First-principles data

Li2Mg2IrAuIn2 (P-4m2) | r²SCAN | unscreened Drude plasma energy 6.32 eV | minimum Drude plasma frequency over polarization directions 5.93 eV | position of the lowest plasmon resonance 12.82 eV | negative of the ratio of the real to the imaginary part of the permittivity at 633 nm 1.7 | percentage of solar radiation absorbed by an opaque slab 29 % | VLT (10 nm film) 56 %
C16H15AgN4O3S (No. 2) | r²SCAN+rVV10 | ΔE_hull 260 meV per atom | cohesive energy E_c 4.93 eV/atom | density 1.78 g/cc
W3Mn2B4 (No. 44) | r²SCAN | atomic volume 10.3 Å³ per atom
MoTe2 (No. 187) | r²SCAN+rVV10 and r²SCAN | mean LO phonon frequency ω_LO 30 meV
(001)-oriented Mo2AlB2 surface (No. 59) | r²SCAN | work function 3.34 eV
MnZrO3 (R3c), at 300 K | r²SCAN+U | size of cubic forces relative to harmonic forces in per cent for classical thermal motion 15 | percent 4-phonon contribution to τ⁻¹ of heat-carrying phonons 8 | percentage contribution of tunneling to thermal conductivity 6
Na2TcO4 (No. 227) | r²SCAN | magnetic moment on the technetium atom 0.47 μ_B | magnetic moment on the oxygen atom 0.04 μ_B
Ir2Ga9 (No. 14), 193Ir Mössbauer resonance | r²SCAN | Ir IS vs. Ir metal -0.23 mm/s